* Ca8La8CdCo7Nb8O48 (P1): r2SCAN+U volume of the conventional unit cell 1004 Å³, number of formula units Z 1